Calculated properties

At the rVV10 level, trigonal SnCuSb (space group P3m1) shows a conventional cell volume of 74.36 Å³ and a number of atoms in the cell of 3.
According to r2SCAN, monoclinic ScNa2RbF6 (space group Pc) has a conventional cell volume of 292.8 Å³, a number of formula units Z of 2 and a volume per atom of 14.64 Å³.
According to PBEsol, tetragonal Y2PS (space group P4/mmm) has a conventional cell volume of 84.61 Å³ and a number of atoms in the cell of 4.
According to HSE06, orthorhombic NbTaNa2O6 (space group Imm2) has a conventional cell volume of 245.8 Å³, a number of formula units Z of 2 and a volume per atom of 12.29 Å³.
According to vdW-DF-cx, monoclinic TaGaSrS5 (space group C2/c) has a conventional cell volume of 732.7 Å³, a number of atoms in the cell of 32 and a volume per atom of 22.90 Å³.
According to PBEsol, InBNAs (space group R3m) has a conventional cell volume (hexagonal axes) of 177.2 Å³ and a number of formula units Z of 3.
At the r2SCAN level, Hf5Si2N3 (space group R-3m) shows a conventional cell volume (hexagonal axes, Z = 3) of 422.5 Å³ and a volume per atom of 14.08 Å³.
At the r2SCAN+rVV10 level, tetragonal Cd8Ag4Y (space group I4/mmm) shows a conventional cell volume (26 atoms) of 525.5 Å³.
At the r2SCAN+rVV10 level, tetragonal SnAl2MgSb4 (space group I-4) shows a conventional cell volume (16 atoms) of 504.8 Å³ and a volume per atom of 31.55 Å³.
According to r2SCAN+U, rhombohedral WMnF6 (space group R-3) has a conventional cell volume (hexagonal axes) of 343.9 Å³ and a number of atoms in the cell of 24.
At the r2SCAN level, tetragonal InRuCo2N (space group P4/mmm) shows a conventional cell volume of 60.60 Å³ and a number of formula units Z of 1.
At the r2SCAN+rVV10 level, monoclinic Zn2Ge2As3P (space group C2) shows a conventional cell volume of 345.4 Å³, a number of formula units Z of 2 and a volume per atom of 21.59 Å³.
According to r2SCAN, zinc blende BSb has a conventional cell volume of 144.6 Å³ and a number of formula units Z of 4.
At the HSE06 level, rhombohedral BeNaKGeCl6 (space group R3) shows a conventional cell volume (hexagonal axes) of 883.0 Å³ and a number of formula units Z of 3.
According to r2SCAN, cubic FeMnNb2 (space group Fm-3m) has a conventional cell volume (16 atoms) of 229.8 Å³.
At the r2SCAN level, monoclinic SnAlF5 (space group P21/c) shows a conventional cell volume of 387.0 Å³ and a number of formula units Z of 4.